Calculations on MgInCl5 (Immm) with PBEsol yield a median optical excitation energy of 8.021 eV.